(H3O)BF4 [P-1]
functional: r2SCAN+rVV10
me* at 7° from [111]: 0.58 m_e
me* at 19° from [111̄]: 0.61 m_e
me* at 9° from [11̄0]: 0.65 m_e

C7H14O6P2 [C2/c]
functional: r2SCAN+rVV10
electron effective mass along a direction 14° from the reciprocal axis c*: 0.75 m_e
electron effective mass me* at 14° from a: 1.4 m_e
electron effective mass along b: 1.7 m_e

Ba₃SrCl₄F₄ [P4mm]
functional: r2SCAN meta-GGA
electron eff. mass (ab plane): 0.47 m_e
effective mass of electrons along the crystallographic c axis: 1.8 m_e

RbBiAuCl₆ [C2]
functional: r2SCAN+rVV10
electron effective mass along b: 8.2 m_e
me* at 16° from [101]: 12 m_e
me* at 12° from [101̄]: 27 m_e